[DFT-PBEsol] Y3FeAg (P21/m): unit cell volume = 237.1 Å³, number of atoms in the cell = 10
[DFT-r2SCAN] LiV3O4 (Pm-3m): unit cell volume = 72.96 Å³, number of formula units Z = 1, volume per atom = 9.120 Å³
[HSEsol] CoP3 (Im-3): unit cell volume (Z = 8) = 439.4 Å³, volume per atom = 13.73 Å³
[DFT-r2SCAN] BaIn2P2 (P63/mmc): unit cell volume (Z = 2) = 281.3 Å³
[DFT-r2SCAN] PdAsSe (P213): unit cell volume (Z = 4) = 231.7 Å³
[PET-MAD-S 1.6 (machine-learned potential)] W2AlN (P63/mmc): unit cell volume (Z = 2) = 100.6 Å³
[MACE-MPA-0 (machine-learned potential)] La6AgAuO12 (C2/m): unit cell volume = 636.2 Å³, number of atoms in the cell = 40
[r2SCAN+D3(BJ)] Bi2S2Te (C2/m): unit cell volume = 288.6 Å³, number of formula units Z = 2
[DFT-r2SCAN] BaPb4Se5 (Immm): unit cell volume = 618.4 Å³, number of formula units Z = 2, volume per atom = 30.92 Å³
[DFT-r2SCAN] Li4CuZn2Ge2C6 (P-3m1): unit cell volume (15 atoms) = 195.0 Å³
[DFT-r2SCAN] In5AlP5As (P3m1): unit cell volume (12 atoms) = 302.8 Å³
[DFT-r2SCAN] CaZn2O3 (Cmc21): unit cell volume (Z = 4) = 320.4 Å³